When CuPdGaO₄ (space group Imma, No. 74) is calculated with HSE06 hybrid DFT, the computed direct band gap is 1.09 eV, the computed band gap in the presence of spin-orbit coupling is 0.73 eV and the computed E_g^dir (with SOC) is 1.04 eV. When KNpPuCl₆ (space group P-31c, No. 163) is calculated with HSE06 hybrid DFT, the computed direct band gap is 1.43 eV.